First-principles data

According to SevenNet-0 (machine-learned potential), ScLuSi2O7 (C2, monoclinic) has a unit cell volume (22 atoms) of 269.3 Å³. At the r2SCAN+rVV10 level, CsRbS (Pnma) shows a unit cell volume (12 atoms) of 436.0 Å³.